Calculated properties

1. Ca2PtO4 (Pbam, orthorhombic), temperature: 300: Boltzmann equation in the hybrid HSE06 average lattice thermal conductivity at 300 K from the Boltzmann transport equation (HSE06) 16.10 W/m-K, HSE06 lattice thermal conductivity along the least conductive direction at 300 K 7.34 W/m-K, κL,max/κL,min (HSE06, 300 K) 4.1, HSE06 average phonon linewidth-to-frequency ratio at 300 K 1.2 %, coherence (tunnelling) conductivity normalised to total κL at 300 K (HSE06 + BTE) 1.99 %
2. BaCa2O3 (P-3m1, trigonal), temperature: 300: Boltzmann equation in the hybrid HSE06 average lattice thermal conductivity at 300 K from the Boltzmann transport equation (HSE06) 3.84 W/m-K, lowest directional lattice thermal conductivity at 300 K from the Boltzmann transport equation with HSE06 3.28 W/m-K, anisotropy factor κ_lat(max)/κ_lat(min) at T = 300 K from the BTE with the HSE06 hybrid functional 1.26, mode-averaged relative phonon linewidth ⟨Γ/ω⟩ (HSE06 + BTE, 300 K) 3.64 %, coherence (tunnelling) conductivity normalised to total κL at 300 K (HSE06 + BTE) 7.94 %